crystal  space group  case  method  remark  ΔE_sub [eV]
PbSnSeTe  R-3m  As_Te defect (next to 6 Pb), substituted fraction x = 1/8  DFT-PBEsol  doubtful  0.91
PdTe5  P2/m  Mn_Pd defect, substituted fraction x = 1/4  DFT (r2SCAN)  -  0.02
TlTe  C2/c  Bi_Tl defect, substituted fraction x = 1/16  MS-PBEl  doubtful: it includes the strain energy of another functional's geometry  0.43
LiAg3Br4  I-42m  Pb_Li defect, substituted fraction x = 1/4  PET-OMat-S+D3(BJ) (machine-learned potential)  -  2.57
HZn2BO4  P21  Cu_Zn defect (site 2 of 2), substituted fraction x = 1/8  DFT-PBEsol  -  2.54
Mg2CdZnO4  P-4m2  Ga_Zn defect, substituted fraction x = 1/8  DFT (r2SCAN)  -  -0.53
Ag5Sn2  P-1  Au_Ag defect (next to 8 Ag and 4 Sn), substituted fraction x = 1/20  DFT (r2SCAN)  -  -0.19
A15 Nb3Ge  Pm-3n  Pb_Ge defect, substituted fraction x = 1/8  PET-OMat-S (machine-learned potential)  -  1.69
Hf5Te4  I4/m  Sc_Hf defect (13-fold site), substituted fraction x = 1/15  optPBE-vdW  doubtful: it includes the strain energy of another functional's geometry  -0.68
NbW3S7Te  P3m1  N substituting for S (site 4 of 7), 1 in 21  DFT (LDA)  doubtful: it includes the strain energy of another functional's geometry  1.11
Cd3Hg3S5Se  P1  Al_Hg defect (site 1 of 3), substituted fraction x = 1/9  DFT-PBEsol  -  -1.62
La3CSb  Pm-3m  Sr_La defect, substituted fraction x = 1/24  DFT-PBEsol  -  0.44
L10 VIr  P4/mmm  As_V defect, substituted fraction x = 1/16  DFT (r2SCAN)  -  1.07
PtAuAgZn  P4mm  Ni_Pt defect, substituted fraction x = 1/8  DFT (r2SCAN)  -  0.83
Ni2Ge  P63/mmc  Pd_Ni defect (11-fold site), substituted fraction x = 1/24  hybrid DFT (HSE06)  -  0.09
thortveitite-type Y2Si2O7  -  Bi_Y defect, substituted fraction x = 1/6  r2SCAN+rVV10  -  6.91